Calculated properties

CdZnTe2 (I-42d) by r²SCAN+SOC → a-axis electrical conductivity per relaxation time σ/τ of the undoped material at 900 K 0.0021 ×10¹⁸ per Ω m s, intrinsic electrical conductivity in the c direction divided by the relaxation time at 900 K 0.0021 ×10¹⁸ per Ω m s
Cu2ZrTe3 (C2/m) by HSE06+SOC → σ/τ (no doping, third principal direction, T = 300 K) 0.019 ×10¹⁸ per Ω m s, σ/τ (no doping, third principal direction, T = 600 K) 0.30 ×10¹⁸ per Ω m s, σ/τ (no doping, third principal direction, T = 900 K) 0.91 ×10¹⁸ per Ω m s